{"compound": "ordered Hf0.25Zr0.5Ti0.25O2", "space_group": "Pm, #6", "system": "at a pressure of 1.5 GPa", "method": "HSE06 hybrid DFT", "calculated bandgap [eV]": 5.00}
{"compound": "Na3NbO4", "space_group": "C2/m, #12", "method": "r2SCAN shifted to the HSE06 gap", "RI at 589 nm (34° from the c axis)": 1.88, "n (E ∥ b, λ = 589 nm)": 1.88, "n(589 nm) at 15° from the a axis": 1.89}